SiPN3 (P21), holes
functional: HSE06 + spin-orbit coupling
Seebeck coefficient at 300 K and a carrier concentration of 1e+18 cm⁻³: 660 uV/K
Seebeck coefficient at 300 K and a carrier concentration of 1e+19 cm⁻³: 462 uV/K
Seebeck coefficient at 300 K and a carrier concentration of 1e+20 cm⁻³: 270 uV/K
Seebeck coefficient at 300 K and a carrier concentration of 1e+21 cm⁻³: 112 uV/K

monoclinic SrBiO2(NO3) (Cm), holes
functional: r2SCAN + spin-orbit coupling
Seebeck coefficient at 300 K and a carrier concentration of 1e+18 cm⁻³: 604 uV/K
Seebeck coefficient at 300 K and a carrier concentration of 1e+19 cm⁻³: 406 uV/K
Seebeck coefficient at 300 K and a carrier concentration of 1e+20 cm⁻³: 215 uV/K
Seebeck coefficient at 300 K and a carrier concentration of 1e+21 cm⁻³: 69 uV/K

monoclinic Ga2Ge2O7 (P21/c), electrons
functional: r2SCAN + spin-orbit coupling
Seebeck coefficient at 300 K and a carrier concentration of 1e+18 cm⁻³: -345 uV/K
Seebeck coefficient at 300 K and a carrier concentration of 1e+19 cm⁻³: -161 uV/K
Seebeck coefficient at 300 K and a carrier concentration of 1e+20 cm⁻³: -45 uV/K

TaCl4 (C2/m), holes
functional: HSE06 + spin-orbit coupling
remark: The holes are so heavy that they may hop rather than move in bands, which the calculation assumes
Seebeck coefficient at 300 K and a carrier concentration of 1e+18 cm⁻³: 772 uV/K
Seebeck coefficient at 300 K and a carrier concentration of 1e+19 cm⁻³: 574 uV/K
Seebeck coefficient at 300 K and a carrier concentration of 1e+20 cm⁻³: 375 uV/K
Seebeck coefficient at 300 K and a carrier concentration of 1e+21 cm⁻³: 167 uV/K

rhombohedral YScO3 (R-3), holes
functional: r2SCAN + spin-orbit coupling
Seebeck coefficient at 300 K and a carrier concentration of 1e+18 cm⁻³: 817 uV/K
Seebeck coefficient at 300 K and a carrier concentration of 1e+19 cm⁻³: 618 uV/K
Seebeck coefficient at 300 K and a carrier concentration of 1e+20 cm⁻³: 420 uV/K
Seebeck coefficient at 300 K and a carrier concentration of 1e+21 cm⁻³: 223 uV/K

BiVO4 (Pbcn), holes
functional: HSE06 + spin-orbit coupling
Seebeck coefficient at 300 K and a carrier concentration of 1e+18 cm⁻³: 643 uV/K
Seebeck coefficient at 300 K and a carrier concentration of 1e+19 cm⁻³: 445 uV/K
Seebeck coefficient at 300 K and a carrier concentration of 1e+20 cm⁻³: 254 uV/K
Seebeck coefficient at 300 K and a carrier concentration of 1e+21 cm⁻³: 98 uV/K

rhombohedral HgCdTeSe (R3m), electrons
functional: HSE06 + spin-orbit coupling
Seebeck coefficient at 300 K and a carrier concentration of 1e+18 cm⁻³: -115 uV/K
Seebeck coefficient at 300 K and a carrier concentration of 1e+19 cm⁻³: -43 uV/K

tetragonal Ba3SiO5 (I4/mcm), holes
functional: r2SCAN + spin-orbit coupling
Seebeck coefficient at 300 K and a carrier concentration of 1e+18 cm⁻³: 719 uV/K
Seebeck coefficient at 300 K and a carrier concentration of 1e+19 cm⁻³: 521 uV/K
Seebeck coefficient at 300 K and a carrier concentration of 1e+20 cm⁻³: 328 uV/K
Seebeck coefficient at 300 K and a carrier concentration of 1e+21 cm⁻³: 153 uV/K

rhombohedral NaSmS2 (R-3m), holes
functional: HSE06
Seebeck coefficient at 300 K and a carrier concentration of 1e+18 cm⁻³: 657 uV/K
Seebeck coefficient at 300 K and a carrier concentration of 1e+19 cm⁻³: 459 uV/K
Seebeck coefficient at 300 K and a carrier concentration of 1e+20 cm⁻³: 264 uV/K
Seebeck coefficient at 300 K and a carrier concentration of 1e+21 cm⁻³: 93 uV/K

hexagonal CaGa2As2 (P63/mmc), holes
functional: r2SCAN + spin-orbit coupling
remark: The undoped crystal's own electrons and holes change the coefficient by 10 μV/K or more up to 10¹⁸ per cm³ at 600 K and up to 10¹⁹ at 900 K, and the second set's often at heavier doping and lower temperature too. Those values hang on the gap, and on giving electrons and holes the same relaxation time. r2SCAN usually makes a gap too narrow. HSE06 gives these bands a gap of 0.47 eV
Seebeck coefficient at 300 K and a carrier concentration of 1e+18 cm⁻³: 268 uV/K
Seebeck coefficient at 300 K and a carrier concentration of 1e+19 cm⁻³: 108 uV/K
Seebeck coefficient at 300 K and a carrier concentration of 1e+20 cm⁻³: 34 uV/K

monoclinic SrPt4As6 (C2/c), electrons
functional: HSE06 + spin-orbit coupling
Seebeck coefficient at 300 K and a carrier concentration of 1e+18 cm⁻³: -407 uV/K
Seebeck coefficient at 300 K and a carrier concentration of 1e+19 cm⁻³: -217 uV/K
Seebeck coefficient at 300 K and a carrier concentration of 1e+20 cm⁻³: -73 uV/K
Seebeck coefficient at 300 K and a carrier concentration of 1e+21 cm⁻³: -24 uV/K

triclinic K2ZnSb(SH)S3 (P-1), holes
functional: r2SCAN + spin-orbit coupling
Seebeck coefficient at 300 K and a carrier concentration of 1e+18 cm⁻³: 686 uV/K
Seebeck coefficient at 300 K and a carrier concentration of 1e+19 cm⁻³: 488 uV/K
Seebeck coefficient at 300 K and a carrier concentration of 1e+20 cm⁻³: 293 uV/K
Seebeck coefficient at 300 K and a carrier concentration of 1e+21 cm⁻³: 111 uV/K

monoclinic BiAsTe3 (P21/m), holes
functional: HSE06 + spin-orbit coupling
Seebeck coefficient at 300 K and a carrier concentration of 1e+18 cm⁻³: 563 uV/K
Seebeck coefficient at 300 K and a carrier concentration of 1e+19 cm⁻³: 367 uV/K
Seebeck coefficient at 300 K and a carrier concentration of 1e+20 cm⁻³: 188 uV/K
Seebeck coefficient at 300 K and a carrier concentration of 1e+21 cm⁻³: 61 uV/K